According to phonons alone in r2SCAN, at 300 K, Li4ZnGa [Cmcm] has a mean free path of electrons at 300 K in r2SCAN of 6.6 nm.
According to phonons alone in r2SCAN, at 300 K, Sn4Cu4Pr3 [Immm, #71] has a mean free path of electrons at 300 K in r2SCAN of 14.7 nm.